Simulation summary

Crystal & Space group & Functional & Result \\
\hline
tetragonal Ta2MoC3 & I4/mmm & PET-OMat-S (machine-learned potential) & unit cell volume 131.7 Å³; number of formula units Z 2 \\
α-stannous oxide & - & LDA & unit cell volume 65.40 Å³; number of atoms in the cell 4 \\
trigonal Al2PAs & P3m1 & LDA & unit cell volume 170.4 Å³; number of formula units Z 2 \\
rhombohedral SnGe3 & R3m & GFN1-xTB (tight binding) & unit cell volume (hexagonal axes) 314.3 Å³; number of formula units Z 3 \\
tetragonal MnRh2Al3 & P4/mmm & HISS & unit cell volume (Z = 1) 82.03 Å³ \\
cubic Fe2Co21B6 & Fm-3m & PBE & unit cell volume (Z = 4) 1130 Å³; volume per atom 9.740 Å³ \\
hexagonal Ag3Cu3Sn2 & P-6m2 & PBEsol & unit cell volume 129.1 Å³; number of formula units Z 1 \\
orthorhombic CdHgZnS3 & Imm2 & Stillinger-Weber (force field) & unit cell volume (Z = 2) 277.2 Å³; volume per atom 23.10 Å³ \\
GaSc2BN4 & Pm & PBEsol & unit cell volume (8 atoms) 82.46 Å³ \\
Al3GaN4 & P63mc & r2SCAN & unit cell volume (16 atoms) 170.3 Å³ \\
monoclinic Ga4NP2As & Cm & r2SCAN & unit cell volume 292.0 Å³; number of formula units Z 2; volume per atom 18.25 Å³ \\
cubic HfNiPb & F-43m & r2SCAN & unit cell volume 233.9 Å³; number of atoms in the cell 12 \\
orthorhombic TiSi4C5 & Imm2 & PET-OMAD-S (machine-learned potential) & unit cell volume (20 atoms) 217.6 Å³ \\
LuGaO3 & Pm-3m & rSCAN & unit cell volume (Z = 1) 55.02 Å³ \\
monoclinic Sb3Te2S2 & C2/m & r²SCAN+rVV10 & unit cell volume 411.9 Å³; number of formula units Z 2 \\
CSe2 & Cmce & rVV10 & unit cell volume (12 atoms) 333.3 Å³ \\